First-principles data

RhIn0.5Ga0.5 [Pm-3m], random alloy by DFT-r2SCAN (remark: The cell didn't keep the structure that is given, since it was strained by 4%, so its values are those of a distorted form) => average length of the rhodium–indium bonds in this structure 2.74 angstrom, average length of the rhodium–gallium bonds in this structure 2.65 angstrom